{"compound": "ordered BrClO", "space_group": "Imma", "method": "rev-vdW-DF2", "unit cell volume [Å³]": 526.1, "number of atoms in the cell": 24}
{"compound": "CuP3Si2", "space_group": "Imm2", "method": "r2SCAN", "unit cell volume (Z = 2) [Å³]": 214.2}
{"compound": "I3La4Pd2", "space_group": "P-3m1", "method": "r2SCAN+rVV10", "unit cell volume (Z = 1) [Å³]": 307.4}
{"compound": "Br6HgPd", "space_group": "C2/m", "method": "r2SCAN+rVV10", "unit cell volume (16 atoms) [Å³]": 446.9}
{"compound": "Zn2Ge2N3Cl3", "space_group": "R3", "method": "PET-OMAD-S (machine-learned potential)", "unit cell volume (hexagonal axes) [Å³]": 432.6, "number of atoms in the cell": 30}
{"compound": "In7As2Bi5", "space_group": "R3m", "method": "PBEsol", "unit cell volume (hexagonal axes) [Å³]": 1471, "number of formula units Z": 3}
{"compound": "Al2BiO6Ti", "space_group": "R3", "method": "PBE", "unit cell volume (hexagonal axes) [Å³]": 319.2, "number of formula units Z": 3}
{"compound": "KNa2CdBiO", "space_group": "Cmcm", "method": "r2SCAN+rVV10", "unit cell volume [Å³]": 593.5, "number of atoms in the cell": 24, "volume per atom [Å³]": 24.73}